{"formula": "Cs2TeSe3", "sg": "Pnma, No. 62", "xc": "r2SCAN+rVV10", "total magnetic moment [μB per formula unit]": 0.00}
{"formula": "kalininite (ZnCr2S4)", "xc": "BEEF-vdW", "total magnetic moment [μB per formula unit]": 6.00}
{"formula": "Sr2DyOsO6 (strontium dysprosium osmium oxide)", "sg": "C2/m, No. 12", "xc": "DFT (r2SCAN)", "remark": "4f moments left out", "total spin moment [μB/formula unit]": 0.00}
{"formula": "LiThSnSb", "sg": "P4/nmm", "xc": "r2SCAN+rVV10", "total magnetic moment [μB per formula unit]": 0.00}
{"formula": "intermetallic TiRhCoPb", "sg": "F-43m, No. 216", "xc": "DFT (PBEsol)", "remark": "not the ground state", "total magnetic moment [μB per formula unit]": 1.77}
{"formula": "Ni4Rh5", "sg": "I4/mmm", "xc": "DFT (r2SCAN)", "net magnetic moment [μB/formula unit]": 7.64}
{"formula": "LaHfSbO5", "sg": "P4/mmm, No. 123", "xc": "r2SCAN+rVV10", "net moment [μB/formula unit]": 0.00}
{"formula": "VTaS4 (vanadium tantalum sulfide)", "sg": "Cmmm, No. 65", "xc": "DFT (r2SCAN)", "remark": "another spin order may be lower", "net moment [μB/formula unit]": 1.62}